DFT results

## Ru2Si3 in Pbcn, interstitial S
r²SCAN results
relaxation volume of one S interstitial: 13.3 Å³
Δμ_tot of the cell upon incorporation of a single S atom: 0.84 μB